Simulation summary

Rb6Po2S (P-3m1) by r2SCAN → density 3.57 g/cm³, energy above competing phases 18 meV/atom, cohesive energy 2.41 eV/atom
Ti3Nb2Ge3 (P6_3/mcm) by r2SCAN → density 6.78 g/cm³, cohesive energy 5.46 eV/atom, states at Fermi level 0.65 per eV per atom